r²SCAN gives BaKPO4 in Pnma a highest polar longitudinal frequency of 1099 cm-1.
r²SCAN gives inverse spinel MgGa2O4 in Imma a highest polar longitudinal frequency of 752 cm-1.
r²SCAN gives InAgP2O7 in P21/c a highest polar longitudinal frequency of 1254 cm-1.
r2SCAN+U and HSE06 gives CoYBa2O5 in P21/c a highest polar longitudinal frequency of 708 cm-1.
r²SCAN predicts that Ag3AsS4 in Pmn21 has a highest polar longitudinal frequency of 393 cm-1.
r2SCAN+U and PBEsol+U gives monoclinic Mo8O23 in P2/c a highest polar longitudinal frequency of 1011 cm-1.
r²SCAN gives MgPbF6 in R-3 a highest polar longitudinal frequency of 607 cm-1.
r2SCAN and r2SCAN+rVV10 gives AlScAg2Te4 in I-4 a highest polar longitudinal frequency of 316 cm-1.